LaCrCl2F4 (I4/mmm), no spin by r2SCAN+rVV10 -> energy relative to the FM-initialized state 3047 meV per Cr atom